At the r2SCAN+rVV10 level, tetragonal Cs2H2Pd (I4/mmm, #139) shows an E_above_hull of 0.0 meV per atom, an E_coh of 2.45 eV per atom and a calculated density of 4.82 g/cm³.

At the PBEsol level, trigonal Fe5Ge (P-3m1, #164) shows a frequency of the lowest Γ-point optical mode (negative values denote imaginary frequencies) of 168.8 cm-1.

According to r2SCAN+rVV10, Cu2InGaSe2Te2 (C2) has a computed largest E_g near the Fermi energy of 0.353 eV and a computed HOMO-LUMO gap of 0.353 eV.

According to PBEsol, tetragonal Br2ClIK4 (I-4, #82) (+2.25% biaxial strain in the (001) plane) has a volume of 48.8 Å³ per atom.

According to HSE06, monoclinic Ba2La2O5 (C2/m, #12) has a computed band gap of 4.23 eV.

According to r2SCAN+rVV10, CaGaAlSe4 (P4/nbm) (at 600 K) has a lattice thermal conductivity κ_L of an individual 100 nm crystallite along the a axis of 0.78 W/(m·K), a grain-interior phonon thermal conductivity parallel to b at 100 nm grain size of 0.78 W/(m·K) and a κ_L along c in a single 100 nm grain of 1.5 W/(m·K).

At the SG4 level, substitutional Ba on the Sr site in orthorhombic O3SnSr (Imma, #74) (25% Ba) shows a median of the energy distribution of optical transitions of 8.214 eV.

At the r2SCAN level, hexagonal LaNiSb (P-6m2, #187) shows a formation energy per atom of -0.95 eV per atom.